formula & symmetry & method & result \\
\hline
tetragonal Cu2 In1 Rh1 & I-4m2, No. 119 & HSE06 & unit cell volume 115.4 Å³; number of atoms in the cell 8 \\
monoclinic Cd4 Mn2 Se3 Te3 & Pm, No. 6 & PBE & unit cell volume 377.9 Å³; number of formula units Z 1 \\
orthorhombic N2 O1 Si2 & Cmc2_1, No. 36 & PBEsol & unit cell volume 239.5 Å³; number of atoms in the cell 20 \\
trigonal Mg3 S4 Zn1 & P3m1, No. 156 & r2SCAN & cell volume 175.2 Å³; number of formula units Z 1; volume per atom 21.90 Å³ \\
triclinic Ag1 Se4 Tl1 U1 & P-1, No. 2 & r2SCAN+rVV10 & unit cell volume (Z = 2) 358.8 Å³; volume per atom 25.63 Å³ \\
monoclinic As2 Sr1 & P2_1/c, No. 14 & r2SCAN+rVV10 & volume of the unit cell (18 atoms) 489.4 Å³; volume per atom 27.19 Å³ \\
monoclinic Ga1 In7 P1 Sb7 & Cm, No. 8 & PET-OMat-S (machine-learned potential) & unit cell volume 1096 Å³; number of formula units Z 2; volume per atom 34.24 Å³ \\
cubic B6 Ra1 & Pm-3m, No. 221 & r2SCAN & conventional cell volume 80.64 Å³; number of atoms in the cell 7; volume per atom 11.52 Å³ \\
tetragonal Hg1 Ti1 & P4/mmm, No. 123 & r2SCAN & conventional cell volume 37.22 Å³; number of atoms in the cell 2 \\
rhombohedral Al1 Ga1 O6 Sc2 & R3, No. 146 & PBE & volume of the unit cell (hexagonal axes, 30 atoms) 316.6 Å³ \\
orthorhombic Ba1 Bi1 Ca1 Sn1 & Pmmm, No. 47 & r2SCAN & unit cell volume 136.0 Å³; number of atoms in the cell 4 \\
rhombohedral Cu1 La4 O1 P4 & R-3m, No. 166 & r2SCAN+rVV10 & cell volume V (hexagonal axes) 647.4 Å³; number of atoms in the cell 30; volume per atom 21.58 Å³ \\
monoclinic Al1 In1 S8 W2 & Cm, No. 8 & r2SCAN & volume of the conventional unit cell (24 atoms) 483.4 Å³ \\
Ga5PAsSb3 & R3m & PET-OMat-S (machine-learned potential) & unit cell volume (hexagonal axes) 807.0 Å³; number of formula units Z 3; volume per atom 26.90 Å³ \\
orthorhombic C1 O8 Si2 Sn1 & Cmmm, No. 65 & PBE & conventional cell volume (24 atoms) 223.5 Å³ \\
GaAlNSb & P2221 & MACE-MPA-0 (machine-learned potential) & volume of the conventional unit cell 147.7 Å³; number of atoms in the cell 8; volume per atom 18.46 Å³ \\